compound  symmetry  theory  electron v$_{avg}$ from x = 0 to 50 nm under an applied field of 100 kV/cm [10⁷ cm/s]  electron drift velocity v$_{d}$ at E = 100 kV/cm [10⁷ cm/s]
orthorhombic Ba1 P2 Sr1 Zn1  Cmc2$_{1}$  ensemble Monte Carlo (on r2SCAN's valleys corrected by HSE06)  1.84  1.38